With r2SCAN+U shifted to the HSE06 gap, we obtain for Mg₃Mn₂O₈ (space group Cmce) a theoretical absorption onset relative to the band gap of 0.17 eV, an absorption threshold for vertical transitions at α = 10 μm⁻¹ of 3.17 eV, a direct absorption coefficient at 589 nm of 0.00 per μm and an ideal solar cell efficiency for a 0.5 μm thick absorber with direct absorption only of 5.5 %.
Calculations on TiNF (space group Pmmn) with r2SCAN+rVV10 shifted to the HSE06 gap yield a theoretical absorption onset relative to the band gap of 0.01 eV, an absorption threshold for vertical transitions at α = 10 μm⁻¹ of 3.06 eV, a direct absorption coefficient at 589 nm of 5.1 per μm and an ideal solar cell efficiency for a 0.5 μm thick absorber with direct absorption only of 28.6 %.
Calculations on ErMnO₃ (space group P6₃cm) with r2SCAN+U shifted to the HSE06 gap (remark: 4f levels left out) yield a theoretical absorption onset relative to the band gap of 0.01 eV, an absorption threshold for vertical transitions at α = 10 μm⁻¹ of 4.03 eV, a direct absorption coefficient at 589 nm of 0.00 per μm and an ideal solar cell efficiency for a 0.5 μm thick absorber with direct absorption only of 9.7 %.
With r2SCAN+U shifted to the HSE06 gap, we obtain for NaMo3O8 (space group C2/m) a theoretical absorption onset relative to the band gap of 0.29 eV, an absorption threshold for vertical transitions at α = 10 μm⁻¹ of 2.72 eV, a direct absorption coefficient at 589 nm of 0.00 per μm and an ideal solar cell efficiency for a 0.5 μm thick absorber with direct absorption only of 9.9 %.